Computed values

Q: What does GGA-PBEsol give for KLiSe [P4/nmm]?
A: The lowest Γ-point phonon frequency excluding acoustic modes (imaginary reported as negative) is 91.70 cm-1, the Tr(κ_L)/3 at room temperature is 3.729 W/m-K, the κ_L perpendicular to c at room temperature is 4.490 W/m-K, the κ_L,c(300 K) is 2.208 W/m-K and the orientation-averaged phonon thermal conductivity at room temperature for isotopically pure material is 3.946 W/m-K.

Task: estimate the GGA-PBE result for fluorite-type LaH2 [Fm-3m] (-1% biaxial strain in the (001) plane).
Answer: lowest Γ-point phonon frequency excluding acoustic modes (imaginary reported as negative) 810.0 cm-1

Q: What does GGA-PBEsol give for HfSiC2 [P3m1]?
A: The lowest Γ-point phonon frequency excluding acoustic modes (imaginary reported as negative) is 160.9 cm-1, the ⟨ε_∞⟩ is 11.99, the Tr(κ_L)/3 at room temperature is 42.19 W/m-K, the κ_L perpendicular to c at room temperature is 49.49 W/m-K, the κ_L,c(300 K) is 27.57 W/m-K and the orientation-averaged phonon thermal conductivity at room temperature for isotopically pure material is 43.31 W/m-K.

Task: estimate the GGA-PBEsol result for MoZrTiN₃ [I4mm].
Answer: lowest Γ-point phonon frequency excluding acoustic modes (imaginary reported as negative) 78.38 cm-1